DFT results

Calculations on TiNiZnIn in F-43m with r2SCAN meta-GGA yield an unscreened intraband plasma energy of 4.22 eV, a lowest plasmon frequency of 13.75 eV, a percentage of solar radiation absorbed by an opaque slab of 50 %, a light transmittance τv of a 10 nm layer of 28 % and an average interband ε₂ between 800 and 2500 nm of 20.
With r2SCAN meta-GGA, we obtain for Sc₆In₂O in Fm-3m an unscreened intraband plasma energy of 2.08 eV, a lowest plasmon frequency of 12.92 eV, a percentage of solar radiation absorbed by an opaque slab of 49 %, a light transmittance τv of a 10 nm layer of 29 % and an average interband ε₂ between 800 and 2500 nm of 27.
With r2SCAN meta-GGA, we obtain for ScRhAs in P-62m an unscreened intraband plasma energy of 2.94 eV, a minimum Drude plasma frequency over polarization directions of 2.30 eV, a lowest plasmon frequency of 19.73 eV, a percentage of solar radiation absorbed by an opaque slab of 53 %, a light transmittance τv of a 10 nm layer of 28 % and a spectral width of the hyperbolic regime of 0.00 eV.
Calculations on LaPdIn5 in P4/mmm with r2SCAN meta-GGA yield an unscreened intraband plasma energy of 5.36 eV, a minimum Drude plasma frequency over polarization directions of 4.43 eV, a lowest plasmon frequency of 11.77 eV, a plasmonic quality factor −ε1/ε2 at 633 nm of 0.63, a percentage of solar radiation absorbed by an opaque slab of 33 % and a light transmittance τv of a 10 nm layer of 21 %.
With r2SCAN meta-GGA, we obtain for SmRh in Pm-3m an unscreened intraband plasma energy of 4.22 eV, a lowest plasmon frequency of 11.40 eV, a plasmonic quality factor −ε1/ε2 at 633 nm of 0.19, a percentage of solar radiation absorbed by an opaque slab of 42 %, a light transmittance τv of a 10 nm layer of 37 % and an average interband ε₂ between 800 and 2500 nm of 35.
Calculations on HfTi₅N₆ in C2/m with r2SCAN meta-GGA yield an unscreened intraband plasma energy of 6.63 eV, a minimum Drude plasma frequency over polarization directions of 6.26 eV, a lowest plasmon frequency of 2.77 eV, a width of the transparency window above the plasmon of 0.00 eV, a plasmonic quality factor −ε1/ε2 at 633 nm of 4.0 and a percentage of solar radiation absorbed by an opaque slab of 23 %.
With r2SCAN meta-GGA, we obtain for Nb₃Mo₅ in Imm2 an unscreened intraband plasma energy of 6.99 eV, a minimum Drude plasma frequency over polarization directions of 6.08 eV, a lowest plasmon frequency of 11.12 eV, a plasmonic quality factor −ε1/ε2 at 633 nm of 0.12, a percentage of solar radiation absorbed by an opaque slab of 32 % and a light transmittance τv of a 10 nm layer of 14 %.
With r2SCAN meta-GGA, we obtain for Ba₂Zn₃Al in Cm an unscreened intraband plasma energy of 3.13 eV, a minimum Drude plasma frequency over polarization directions of 2.44 eV, a lowest plasmon frequency of 9.88 eV, a plasmonic quality factor −ε1/ε2 at 633 nm of 0.20, a percentage of solar radiation absorbed by an opaque slab of 43 % and a light transmittance τv of a 10 nm layer of 34 %.